Simulation summary

formula	space group	method	remark	result
Ho5Tl2Sb2	Cmce	r2SCAN meta-GGA	4f moments left out; the magnetic order is undecided	net magnetic moment 0.89 μB/formula unit
alpha-quartz-type BeF2	-	r2SCAN meta-GGA	-	magnetic moment 0.00 μB per formula unit
TiMnFePt	Pmmm	DFT-LDA	another spin order may be lower	total spin moment per formula unit 3.82 μB
Gd2CuO4	I4/mmm	r2SCAN+rVV10	in its own antiferromagnetic order	total spin moment per formula unit 0.00 μB
Zn11BeTe2Se10	P3m1	r2SCAN meta-GGA	-	total magnetic moment 0.00 μB per formula unit
PtTeSe	P3m1	r2SCAN+D4	-	magnetic moment per formula unit 0.00 μB
Hf2TaC3	Pnma	revTPSS	-	magnetic moment per formula unit 0.00 μB
Fe2Al	P-3m1	PBEsol+SOC	-	total magnetic moment per formula unit 4.13 μB
CoRhNiAl3	P3m1	WC	another spin order may be lower	magnetic moment per formula unit 0.53 μB
CeIr3	R-3m	r2SCAN meta-GGA	the magnetic order is undecided	magnetic moment 0.1 μB/formula unit
SrPtAl4Si2	P4/mmm	DFT (PBE)	-	total magnetic moment per formula unit 0.00 μB
Na2ZrTeO6	P21/c	r2SCAN meta-GGA	-	total magnetic moment 0.00 μB per formula unit
LaVAl2	Pmmn	r2SCAN meta-GGA	-	total magnetic moment per formula unit 0.00 μB
VInBiF6	P3	mBJ	another spin order may be lower	magnetic moment 3.00 μB per formula unit
EuFCl	P4/nmm	HSEsol	-	net magnetic moment 7.00 μB/formula unit
Ti4O3N2	Pmmn	r2SCAN meta-GGA	-	total magnetic moment 0.00 μB/formula unit
PbMn2F6	Pmn21	r2SCAN+U	-	net moment per formula unit 0.00 μB
MnGa4	Im-3m	PBEsol+SOC	not the ground state	magnetic moment per formula unit 0.53 μB
Cu2Bi3I2	R-3m	r2SCAN+rVV10	-	total spin moment 0.00 μB/formula unit
UAu2Si2	P4/nmm	mBEEF	not the ground state	total spin moment 2.75 μB per formula unit
YPt	Pm-3m	r2SCAN meta-GGA	-	total magnetic moment 0.00 μB per formula unit
Fe3Ru	Pmmn	r2SCAN meta-GGA	-	total magnetic moment 0.00 μB/formula unit
V2CuSn	P4/mmm	r2SCAN meta-GGA	-	net magnetic moment 0.00 μB/formula unit
Fe2InO4	C2/m	r2SCAN+U	-	total magnetization per formula unit 0.00 μ_B